First-principles data

Crystal & Space group & Method & Remark & Result \\
\hline
non-crystalline germanium-tellurium-selenium (12 at.% Ge, 51 at.% Te and 37 at.% Se) & - & r²SCAN+rVV10 & a learned potential made the glass & mass density ρ$_m$ 5.083 g/cm3; Young's modulus E 17.764 GPa; ⟨CN⟩ 2.353; mean bond distance 2.593 Å; ΔE$_f$ 0.005 eV/atom \\
tungsten manganese silicide W$_4$MnSi$_2$ & C2, monoclinic & r2SCAN meta-GGA & - & mass per unit volume 14.29 g/cm3; ΔE vs. competing phases 55 meV/atom; atomization energy per atom 6.47 eV/atom; electronic density of states at the Fermi level N(E$_F$) 0.48 per eV per atom \\
Ag$_4$In intermetallic & R-3m, rhombohedral & DFT (PBEsol) & - & mass per unit volume 10.14 g/cm3; mean NN distance 2.870 Å; length of lattice vector a 2.979 Å; c 34.95 Å; mean distance d$_{avg}$ of the 12 nearest atoms from the In site 2.976 Å \\
zinc indium aluminum sulfide Zn$_3$InAlS$_6$ & R3, rhombohedral & r2SCAN meta-GGA & - & mass per unit volume 3.717 g/cm3; mean NN distance 2.295 Å; length of lattice vector a 6.627 Å; c 18.69 Å; mean S–neighbor distance (3 nearest neighbors) 2.349 Å \\